First-principles data

Q: What does DD-RSH-CAM give for an O vacancy (V_O) in magnesium chromate (space group No. 63) (on the 8f position with (x, y, z) = (0, 0.25, 0.04)) (remark: further charges may be stable)?
A: The transition level above valence band (+2/+1) is 1.42 eV, the transition level below conduction band (+2/+1) is 4.22 eV, the transition level above valence band (+1/0) is 3.78 eV and the transition level below conduction band (+1/0) is 1.86 eV.

Q: What does hybrid DFT (HSE06) give for Cl vacancy in La(CN2)Cl (space group P21/m)?
A: The transition level above valence band (+1/0) is 3.82 eV, the transition level below conduction band (+1/0) is 0.84 eV, the transition level above valence band (0/-1) is 4.34 eV and the transition level below conduction band (0/-1) is 0.32 eV.